First-principles data

DFT (LDA) predicts that Ge3S4Te2 (space group P-3m1) (remark: doubtful: it includes the strain energy of another functional's geometry) has a heat of formation of -0.2 eV/atom. DFT-r2SCAN gives the (01-15) surface of Li2SrZn2Si2 (space group R-3m) a vacuum work function of 3.0 eV. DFT-HSE06 predicts that RbLi3S2 (space group C2/m) has a calculated band gap of 4.1 eV. DFT-r2SCAN gives Mg4Au2Sn (space group R-3m) an imaginary dielectric function ε_2 (interband only) at 3 eV of 6.9 and an imaginary dielectric function ε_2 (interband only) at 5 eV of 3.5. r²SCAN+rVV10 gives a PdTe2 contact to ML GeSe an unrelaxed work of separation W_sep of 0.387 J m-2, a vertical distance between the monolayer and the surface of 3.22 Å, a WF of the contact of 4.79 eV and a vacuum level shift on adding the 2D layer of -0.153 eV. DFT-r2SCAN predicts that V4ZnC2S (space group P-6m2) has an imaginary dielectric function ε_2 (interband only) at 3 eV of 9.9 and an imaginary dielectric function ε_2 (interband only) at 5 eV of 13. DFT-HSE06 predicts that the (100) facet of MgTl2SiTe4 (space group I-42m) (8.3-Å-thick slab) has a conduction band minimum below the vacuum level of 4.4 eV. DFT-r2SCAN predicts that ScCo5P3 (space group Pnma) has a calculated band gap of 0.0 eV. HSE06+SOC gives Ag2CuPTe4 (space group I-4) a ratio of electrical conductivity to relaxation time at 300 K without doping of 0.0011 ×10¹⁸ per Ω m s, a ratio of electrical conductivity to relaxation time at 600 K without doping of 0.11 ×10¹⁸ per Ω m s and a ratio of electrical conductivity to relaxation time at 900 K without doping of 0.66 ×10¹⁸ per Ω m s. r²SCAN with HSE06 band edges predicts that the interface between NiAl and GaAs (110) (remark: this method failed a lab check: a barrier's change between two contacts on one III–V crystal; this method failed a lab check: a barrier's change between two nitrides or other such compounds on Si or Ge) has a Schottky barrier Φ_n of 0.632 eV and a Schottky barrier Φ_p of 0.593 eV. In the lab, NiAl on GaAs shows a Schottky barrier for electrons of 0.73 eV (n-type). r²SCAN+U predicts that V(BF4)F (space group C2/c) has a d_NN(B–F) of 1.40 Å and a d_NN(V–F) of 2.00 Å. r²SCAN+rVV10 predicts that a Ge (110)/GaAs (110) stack has a work of separation of 2.10 J m-2, a shortest nearest-neighbor distance across the interface of 2.43 Å and an interfacial dipole of 0.140 eV. DFT-r2SCAN gives the (20-21) facet of RbNi2In9 (space group P6/mmm) a r2SCAN energy change on adsorption of H2 without dissociation of -0.24 eV. DFT-PBEsol gives VRuRhZn (space group F-43m) a K_0 of 248 GPa. HSE06+BSE predicts that zinc-blende calcia has a lowest direct exciton binding energy of 0.747 eV, an energy of the first bright exciton of 4.438 eV and a n at 589 nm including e–h interaction of 1.967. As measured, CaO (cubic, Fm-3m) has a refractive index of 1.838 (at 589 nm, 298 K). r²SCAN+rVV10 predicts that a V (110) contact to ML arsenene (remark: the sheet didn't stay whole) has an unrelaxed work of separation W_sep of 2.07 J m-2, a vertical distance between the monolayer and the surface of 2.22 Å, a WF of the contact of 4.92 eV and a vacuum level shift on adding the 2D layer of -0.417 eV. DFT-r2SCAN gives Pt2ScO6 (space group P-31m) a Pt 5d projected DOS at the Fermi level (states/eV per Pt atom) of 0.75, a Sc 3d projected DOS at the Fermi level (states/eV per Sc atom) of 0.063 and an O 2p projected DOS at the Fermi level (states/eV per O atom) of 0.44. BEEF-vdW predicts that TiVPtS6 (space group Cm) has a volume per atom of 21 Å³/atom. DFT-r2SCAN predicts that Fe2Ge (space group Pbcm) has a volume per atom of 13 Å³/atom. DFT-r2SCAN predicts that Sc4AgZnAl2 (space group R-3m) has a volume per atom of 19 Å³/atom. DFT-HSE06 gives KMnTiSe3 (space group P-1) a calculated lowest direct bandgap of 1.65 eV. LAK gives Sr4NbSb3O14 (space group Cm) (remark: doubtful: it includes the strain energy of another functional's geometry) a heat of formation of -2.6 eV/atom. DFT-r2SCAN gives La3MgNi8 (space group R3m) an unscreened Drude plasma frequency ħω_p of 2.06 eV, a minimum Drude plasma frequency over polarization directions of 1.56 eV, an energy of the lowest-lying plasmon of 12.72 eV, a solar absorptance of an opaque sample of 41 %, a visible light transmittance of a 10 nm film of 21 % and a hyperbolic window width of 0.00 eV. DFT-r2SCAN predicts that Pd4Cu3Te (space group Fmmm) has a Fermi-level density of states of 0.41 per eV per atom.